{"compound": "monoclinic C14H14N4O4Zn", "space_group": "Cc", "method": "r²SCAN+rVV10", "electron effective mass mn* (density of states) [m₀]": 2.3, "effective conduction band density of states (300 K) [cm^-3]": 8.8e+19, "energy difference between the first and second conduction bands [eV]": 0.23, "effective hole mass [m₀]": 20, "effective hole mass for density of states calculations [m₀]": 13, "effective density of states for holes at T = 300 K [cm^-3]": 1.2e+21}
{"compound": "monoclinic NaV2AsO8", "space_group": "C2/m", "method": "r2SCAN", "electron effective mass mn* (density of states) [m₀]": 12, "effective conduction band density of states (300 K) [cm^-3]": 9.8e+20, "energy difference between the first and second conduction bands [eV]": 0.55, "effective hole mass [m₀]": 2.2, "effective hole mass for density of states calculations [m₀]": 3.7, "effective density of states for holes at T = 300 K [cm^-3]": 1.8e+20}
{"compound": "hexagonal Eu5(PO4)3Cl", "space_group": "P63/m", "method": "r2SCAN", "electron effective mass mn* (density of states) [m₀]": 0.32, "effective conduction band density of states (300 K) [cm^-3]": 4.6e+18, "gap to the next-higher conduction band in the same spin channel [eV]": 0.36, "energy separation to the opposite-spin conduction band minimum [eV]": 0.45, "effective hole mass for density of states calculations [m₀]": 26, "effective density of states for holes at T = 300 K [cm^-3]": 3.2e+21}
{"compound": "monoclinic RbSrTaO4", "space_group": "P21/m", "method": "r2SCAN", "electron effective mass mn* (density of states) [m₀]": 0.56, "effective conduction band density of states (300 K) [cm^-3]": 1.1e+19, "energy difference between the first and second conduction bands [eV]": 1.35, "effective hole mass [m₀]": 5.6, "effective hole mass for density of states calculations [m₀]": 10, "effective density of states for holes at T = 300 K [cm^-3]": 8.5e+20}